DFT results

TiPtCu2 (Pnma, orthorhombic) by r2SCAN -> net magnetic moment 0.00 μB per formula unit
SrAl2C2 (Pnma, orthorhombic) by r2SCAN -> net magnetic moment 0.00 μB per formula unit
CrU2N2 (I4/mmm, tetragonal) by r2SCAN -> total spin moment 1.49 μB/formula unit
La3Ga5SnO14 (P321) by HSE06 -> net moment 0.00 μB/formula unit
CsTlI4 (P6222) by PBE -> total spin moment 0.00 μB/formula unit
K2CuPd2O4 (Cm, monoclinic) by r2SCAN -> magnetic moment 0.00 μB/formula unit
K2MgMnF6 (C2/m, monoclinic) by HSE06 (remark: another spin order may be lower) -> net magnetic moment 5.0 μB/formula unit
Ca8PbZn7O16 (Cm) by r²SCANh -> total magnetic moment per formula unit 0.00 μB
Fe2PtCo (Pmmm, orthorhombic) by revPBE (remark: another spin order may be lower) -> net moment per formula unit 7.28 μB
InSnSeCl (Pmn2_1, orthorhombic) by optB86b-vdW -> magnetic moment 0.00 μB per formula unit
Sc2SeS (P6_3/mmc, hexagonal) by PBEsol -> magnetic moment 0.00 μB/formula unit
magnesiocoulsonite (MgV2O4) by PBE -> net moment 0.00 μB/formula unit